DFT results

r²SCAN+rVV10 run on NbBa2SbO6 (R3, no. 146) finished: unit cell volume (hexagonal axes) = 478.2 Å³, number of formula units Z = 3
LDA run on Ga3InPSb3 (R3m, no. 160) finished: unit cell volume (hexagonal axes, 24 atoms) = 644.9 Å³, volume per atom = 26.87 Å³
MACE-MPA-0 (machine-learned potential) run on HfSnPb2O6 (P4mm, no. 99) finished: unit cell volume = 144.2 Å³, number of atoms in the cell = 10, volume per atom = 14.42 Å³
PBEsol run on Zn2Mg2STe3 (Pm, no. 6) finished: unit cell volume = 223.2 Å³, number of formula units Z = 1, volume per atom = 27.90 Å³
r²SCAN0 run on Ca2SrO3 (P-3m1, no. 164) finished: unit cell volume = 88.20 Å³, number of atoms in the cell = 6
PBE+D3(BJ) run on BiTe (P-3m1) finished: unit cell volume = 402.0 Å³, number of atoms in the cell = 12
r²SCAN+rVV10 run on scandium iodide (R-3, no. 148) finished: unit cell volume (hexagonal axes, Z = 6) = 909.1 Å³, volume per atom = 37.88 Å³
PBEsol run on Fe3Ni5 (P2/m) finished: unit cell volume (8 atoms) = 85.56 Å³
PBEsol run on La2CoVO6 (P4/mmm) finished: unit cell volume (Z = 1) = 111.6 Å³, volume per atom = 11.16 Å³
r2SCAN run on CsCl-type PdLu (Pm-3m, no. 221) finished: unit cell volume = 39.96 Å³, number of atoms in the cell = 2
PBEsol run on In3Li (I4/mmm, no. 139) finished: unit cell volume = 179.7 Å³, number of atoms in the cell = 8
r2SCAN run on MnCu2Te3 (P2_1/m, no. 11) finished: unit cell volume (Z = 2) = 295.4 Å³, volume per atom = 24.62 Å³
PET-OMat-S (machine-learned potential) run on Ti2Zr2HfN5 (Immm, no. 71) finished: unit cell volume = 222.6 Å³, number of atoms in the cell = 20, volume per atom = 11.13 Å³
AM05 run on CsRbCaH4 (Cmcm) finished: unit cell volume (28 atoms) = 628.9 Å³
r2SCAN run on Al2Ga4AsP5 (Cm, no. 8) finished: unit cell volume = 498.0 Å³, number of formula units Z = 2
PBE run on Bi2Cu3PS6 (P-3m1, no. 164) finished: unit cell volume = 221.4 Å³, number of atoms in the cell = 12
r2SCAN run on MoWHf2Si8 (Cmm2, no. 35) finished: unit cell volume = 352.6 Å³, number of formula units Z = 2
LDA run on indium phosphide finished: unit cell volume (8 atoms) = 199.2 Å³
r²SCAN+rVV10 run on RhTeBr (P3m1, no. 156) finished: unit cell volume = 75.45 Å³, number of formula units Z = 1
r2SCAN run on Pd2ZrMg (Fm-3m, no. 225) finished: unit cell volume (16 atoms) = 277.0 Å³
HSE06 run on TaMn (Pm-3m) finished: unit cell volume = 28.24 Å³, number of atoms in the cell = 2, volume per atom = 14.12 Å³
r2SCAN run on HfZrC (R-3m) finished: unit cell volume (hexagonal axes, Z = 18) = 887.8 Å³
r²SCAN+rVV10 run on Cu3CsO2 (P-3m1, no. 164) finished: unit cell volume (6 atoms) = 120.9 Å³
LDA run on AlHf2N MAX phase finished: unit cell volume (8 atoms) = 120.7 Å³, volume per atom = 15.08 Å³
r2SCAN run on CaTiGe (P4/nmm) finished: unit cell volume (Z = 2) = 134.0 Å³
PET-OMat-S (machine-learned potential) run on TiWC2 (P-6m2, no. 187) finished: unit cell volume = 48.26 Å³, number of formula units Z = 1
BLYP run on CuPtMo (P-6m2, no. 187) finished: unit cell volume = 45.04 Å³, number of formula units Z = 1
r2SCAN run on YGe (Cmcm, no. 63) finished: unit cell volume = 392.6 Å³, number of atoms in the cell = 16, volume per atom = 24.54 Å³
AM05 run on SnGe (P3m1, no. 156) finished: unit cell volume = 231.4 Å³, number of formula units Z = 4, volume per atom = 28.92 Å³
PBEsol run on TiZrCN (P4/mmm, no. 123) finished: unit cell volume (Z = 1) = 44.06 Å³
PBEsol run on double perovskite Sr2AlTaO6 (Fm-3m) finished: unit cell volume (40 atoms) = 469.0 Å³
r²SCAN+D3(BJ) run on C8H4P2 (P2_1/c, no. 14) (remark: doubtful: it relaxed to a cell whose proportions differ from the given one's by over 8%) finished: unit cell volume = 396.0 Å³, number of formula units Z = 2